First-principles data

At the r²SCAN+rVV10 level, rhombohedral AcBrClF (R3m) shows a Cv(50 K) of 36.4 J/(mol K), a Cv(100 K) of 66.8 J/(mol K), a Cv(200 K) of 88.0 J/(mol K), a Cv(298 K) of 94.0 J/(mol K), a Cv(600 K) of 98.4 J/(mol K) and a Cv(1000 K) of 99.2 J/(mol K).

According to r2SCAN, orthorhombic SnCaSr (Pnma) has a Cv(50 K) of 36.3 J/(mol K), a Cv(100 K) of 59.4 J/(mol K), a Cv(200 K) of 70.2 J/(mol K), a Cv(298 K) of 72.6 J/(mol K), a Cv(600 K) of 74.4 J/(mol K) and a Cv(1000 K) of 74.7 J/(mol K).

At the r2SCAN level, CsMnO4 (Pnma) shows a Cv(50 K) of 50.4 J/(mol K), a Cv(100 K) of 71.4 J/(mol K), a Cv(200 K) of 95.4 J/(mol K), a Cv(298 K) of 111.0 J/(mol K), a Cv(600 K) of 134.4 J/(mol K) and a Cv(1000 K) of 143.4 J/(mol K).

At the r2SCAN level, hexagonal VS (vanadium(II) sulfide) (P63/mmc) shows a Cv(50 K) of 5.8 J/(mol K), a Cv(100 K) of 21.2 J/(mol K), a Cv(200 K) of 38.4 J/(mol K), a Cv(298 K) of 44.2 J/(mol K), a Cv(600 K) of 48.4 J/(mol K) and a Cv(1000 K) of 49.4 J/(mol K).

According to r2SCAN, Sr2Ru7O18 (P-1) has a Cv(50 K) of 70 J/(mol K), a Cv(100 K) of 189 J/(mol K), a Cv(200 K) of 394 J/(mol K), a Cv(298 K) of 508 J/(mol K), a Cv(600 K) of 624 J/(mol K) and a Cv(1000 K) of 653 J/(mol K).

At the r2SCAN level, monoclinic InMg2AgS4 (Cm) shows a Cv(50 K) of 55.2 J/(mol K), a Cv(100 K) of 105.6 J/(mol K), a Cv(200 K) of 160.8 J/(mol K), a Cv(298 K) of 180.0 J/(mol K), a Cv(600 K) of 194.4 J/(mol K) and a Cv(1000 K) of 197.6 J/(mol K).

At the r2SCAN level, orthorhombic GaCd2AgS4 (Pmn21) shows a Cv(50 K) of 68.0 J/(mol K), a Cv(100 K) of 117.6 J/(mol K), a Cv(200 K) of 167.2 J/(mol K), a Cv(298 K) of 183.2 J/(mol K), a Cv(600 K) of 195.2 J/(mol K) and a Cv(1000 K) of 197.6 J/(mol K).

According to r2SCAN, sederholmite (nickel(II) selenide) (NiSe) has a Cv(50 K) of 14.0 J/(mol K), a Cv(100 K) of 33.4 J/(mol K), a Cv(200 K) of 44.8 J/(mol K), a Cv(298 K) of 47.4 J/(mol K), a Cv(600 K) of 49.2 J/(mol K) and a Cv(1000 K) of 49.6 J/(mol K). In the lab, NiSe (phase not stated) shows a heat capacity of 53.4 J/(mol K) (298 K).